Simulation summary

AuLa2Pt [Amm2] / r2SCAN / La–Pt nearest-neighbor distance 3.07 Å / Pt–Au nearest-neighbor distance 3.11 Å
AuHfPt2 [Pmmn] / r2SCAN / Hf–Au nearest-neighbor distance 2.85 Å / Hf–Pt nearest-neighbor distance 2.85 Å
Pt5Sn2Y [Immm] / r2SCAN / Pt–Sn nearest-neighbor distance 2.64 Å / Y–Pt nearest-neighbor distance 2.82 Å
SmNi2Ge2 [I4/mmm] / r2SCAN / Ni–Ge nearest-neighbor distance 2.35 Å / Sm–Ge nearest-neighbor distance 3.16 Å
Br8MgSr3 [C222] / r2SCAN+rVV10 / Mg–Br nearest-neighbor distance 2.67 Å / Sr–Br nearest-neighbor distance 2.99 Å
AtBrRa [Pnma] / r2SCAN+rVV10 / Ra–Br nearest-neighbor distance 3.36 Å / Ra–At nearest-neighbor distance 3.77 Å
CaCl3Tl [Cmcm] / r2SCAN+rVV10 / Ca–Cl nearest-neighbor distance 2.70 Å / Tl–Cl nearest-neighbor distance 3.14 Å
FeS6Ta2 [Cm] / r2SCAN+rVV10 / Fe–S nearest-neighbor distance 2.32 Å / Ta–S nearest-neighbor distance 2.43 Å
C3Ga3Mo4Y2 [C2/c] / r2SCAN / Mo–C nearest-neighbor distance 2.08 Å / Y–C nearest-neighbor distance 2.47 Å / nearest-neighbour Ga–Ga distance 2.74 Å
F5RbSe [Pnma] / r2SCAN / Se–F nearest-neighbor distance 1.74 Å / Rb–F nearest-neighbor distance 2.89 Å
In2La3Pd4 [C2/m] / r2SCAN / Pd–In nearest-neighbor distance 2.75 Å / nearest-neighbour Pd–Pd distance 2.80 Å / La–Pd nearest-neighbor distance 2.93 Å
C36 Mg2Th [P63/mmc] / r2SCAN / nearest-neighbour Mg–Mg distance 2.94 Å / nearest-neighbour Th–Th distance 3.50 Å / Th–Mg nearest-neighbor distance 3.51 Å